First-principles data

Task: estimate the r2SCAN+U result for Mn₃Fe₂GeO₈ (R3m).
Answer: volume of the conventional unit cell (hexagonal axes) 467.5 Å³, number of atoms in the cell 42 and volume per atom 11.13 Å³